{"formula": "HfZrInN", "sg": "P2/m", "case": "1 + 1 superlattice", "xc": "MACE-MPA-0 (machine-learned potential)", "compression modulus [GPa]": 135}